DFT results

Crystal  Space group  Functional  Remark  Result
FeAl2Te  P4/nmm  r2SCAN meta-GGA  -  density 4.94 g/cm³; energy above competing phases 164 meV/atom; cohesive energy 3.75 eV/atom; states at Fermi level 0.38 per eV per atom
rhombohedral Ba2Ni2O5  R32  r2SCAN+U  -  density 4.69 g/cm³
orthorhombic Ba2CuAsP  Pmmn  r2SCAN+rVV10  elastically unstable  density 5.17 g/cm³
CaAg2HfO4  C2/c  r2SCAN meta-GGA  -  density 6.76 g/cm³; energy above competing phases 15 meV/atom; cohesive energy 5.52 eV/atom